First-principles data

amorphous Fe73B16Cr6Si5 | r2SCAN (remark: a learned potential made the glass) | density 7.15 g/cm³
intermetallic VMoNi4 (Pmmm, No. 47), 1:1 superlattice | r2SCAN | density 9.123 g/cm³ | mean distance to the nearest neighbour 2.494 Å | lattice constant a 2.555 Å | lattice constant b 3.582 Å | lattice constant c 7.592 Å | mean distance from V to its 12 nearest neighbours 2.525 Å
Li2MgGeTe4 (I-4, No. 82) | r2SCAN | density 4.09 g/cm³ | energy above competing phases 8 meV/atom | cohesive energy 2.96 eV/atom
dysprosium copper antimonide (DyCuSb2) (P4/nmm, No. 129) | r2SCAN | density 8.60 g/cm³
tin selenide (SnSe3) (P1, No. 1) | r2SCAN+rVV10 | density 5.29 g/cm³ | energy above competing phases 19 meV/atom | cohesive energy 3.21 eV/atom
CuRh2O4 (I41/amd) | r2SCAN | density 7.26 g/cm³ | energy above competing phases 18 meV/atom | cohesive energy 4.57 eV/atom | states at Fermi level 0.33 per eV per atom
TiTa2O7 (Pnna), no spin | r2SCAN+rVV10 | density 7.66 g/cm³ | cohesive energy 7.32 eV/atom
strontium palladium zinc germanide (Sr2PdZn4Ge3) (P-4m2, No. 115) | r2SCAN | density 6.36 g/cm³
lanthanum platinum zinc germanide (La2PtZn4Ge3) (P-4m2, No. 115) | r2SCAN | density 8.15 g/cm³
Rb2TiO3 (rubidium metatitanate) (C2/m, No. 12) | r2SCAN | density 3.64 g/cm³ | energy above competing phases 67 meV/atom | cohesive energy 5.01 eV/atom
RhSF (P2/m) | r2SCAN | density 5.16 g/cm³ | cohesive energy 3.90 eV/atom | states at Fermi level 0.424 per eV per atom
amorphous SiO2-B2O3-La2O3 (14.5 mol% B2O3 and 11.3 mol% La2O3, balance SiO2) | r2SCAN+rVV10 (remark: a learned potential made the glass) | density 2.978 g/cm³ | Young's modulus 56.3 GPa | mean coordination of the cations 4.24 | mean bond length 1.819 Å | formation energy -3.01 eV/atom
amorphous Se57Ge27S16 | r2SCAN+rVV10 (remark: a learned potential made the glass) | density 3.802 g/cm³ | Young's modulus 13.795 GPa | mean coordination 2.543 | mean bond length 2.340 Å | formation energy -0.179 eV/atom
yttrium germanide (YGe3) (Cmcm, No. 63) | r2SCAN+rVV10 | density 6.23 g/cm³ | energy above competing phases 31 meV/atom | cohesive energy 4.64 eV/atom | states at Fermi level 0.29 per eV per atom
BaYAuTe2Se (Cmcm, No. 63) | r2SCAN+rVV10 | density 7.08 g/cm³ | energy above competing phases 39 meV/atom | cohesive energy 4.56 eV/atom
strontium lanthanum silicide (Sr2LaSi) (C2/c, No. 15) | r2SCAN | density 3.56 g/cm³ | energy above competing phases 39 meV/atom | cohesive energy 3.43 eV/atom | states at Fermi level 0.54 per eV per atom
Cd2Se3S (Cm, No. 8) | r2SCAN+rVV10 | density 5.58 g/cm³ | energy above competing phases 106 meV/atom | cohesive energy 2.70 eV/atom
amorphous Ta2O5-La2O3 (31 mol% La2O3, balance Ta2O5) | r2SCAN+rVV10 (remark: a learned potential made the glass) | density 7.369 g/cm³ | Young's modulus 85.733 GPa | mean coordination of the cations 6.318 | mean bond length 2.172 Å | formation energy -3.287 eV/atom
scandium platinum phosphide (ScPtP) (F-43m, No. 216) | r2SCAN | density 8.288 g/cm³ | mean distance to the nearest neighbour 2.603 Å | lattice constant a 6.011 Å | mean distance from the P site to its 4 nearest neighbours 2.603 Å
amorphous Nb15Ta5Te80 oxide | r2SCAN+rVV10 (remark: a learned potential made the glass) | density 5.521 g/cm³ | Young's modulus 49.713 GPa | mean coordination of the cations 4.385 | mean bond length 1.967 Å | formation energy -1.492 eV/atom
titanium indium nitride (Ti3InN) (Pm-3m, No. 221) | PBEsol | density 6.33 g/cm³ | states at Fermi level 0.92 per eV per atom; vs observed: density 6.15 g/cm³ (cubic, X-ray density)
wurtzite-derived zinc titanium nitride | r2SCAN+rVV10 | density 4.94 g/cm³ | energy above competing phases -40 meV/atom | cohesive energy 5.15 eV/atom
Bi2O3 (bismuth(III) oxide) (Ia-3, No. 206) | r2SCAN+rVV10 | density 9.11 g/cm³ | cohesive energy 3.95 eV/atom; vs observed: Bi2O3 (P21/c): cohesive energy 1735.6 kJ/mol (298.15 K, enthalpy of atomisation at 298 K); Bi2O3 (bismite, P21/c): density 9200 kg/m³, or 9.2 g/cm³ (298 K)
Cs3As (caesium arsenide) (P63cm, No. 185) | r2SCAN+rVV10 | density 4.33 g/cm³ | energy above competing phases -63 meV/atom | cohesive energy 1.81 eV/atom
vanadium molybdenum carbide (V3MoC4) (P63/mmc, No. 194) | r2SCAN | density 6.58 g/cm³ | energy above competing phases 58 meV/atom | cohesive energy 6.70 eV/atom | states at Fermi level 0.47 per eV per atom
vanadium telluride (V9Te8) (Pm, No. 6) | r2SCAN | density 6.23 g/cm³ | energy above competing phases 73 meV/atom | cohesive energy 4.07 eV/atom | states at Fermi level 0.21 per eV per atom
lanthanum rhodium palladium germanide (La2Rh3PdGe4) (P-4m2, No. 115) | r2SCAN | density 8.66 g/cm³ | energy above competing phases 30 meV/atom | cohesive energy 5.29 eV/atom | states at Fermi level 0.80 per eV per atom
intermetallic Ti3Ni2Zn3 (R-3m, No. 166) | r2SCAN | density 6.85 g/cm³ | energy above competing phases 53 meV/atom | cohesive energy 3.77 eV/atom | states at Fermi level 0.48 per eV per atom
L21 Au2MnAl | r2SCAN | density 12.25 g/cm³ | energy above competing phases 17 meV/atom | cohesive energy 3.77 eV/atom | states at Fermi level 0.36 per eV per atom
lanthanum nickel phosphide (LaNi2P2) (I4/mmm, No. 139) | r2SCAN | density 6.84 g/cm³ | energy above competing phases 21 meV/atom | cohesive energy 5.05 eV/atom | states at Fermi level 0.39 per eV per atom
indium gallium nitride (In2Ga3N5) (Imm2, No. 44) | PBEsol | density 6.553 g/cm³ | mean distance to the nearest neighbour 1.982 Å | lattice constant a 3.303 Å | lattice constant b 16.74 Å | lattice constant c 4.664 Å | mean distance from the In site to its 4 nearest neighbours 2.134 Å
Suzuki-type Li6MgBr8 | r2SCAN | density 3.54 g/cm³ | energy above competing phases 4 meV/atom | cohesive energy 3.19 eV/atom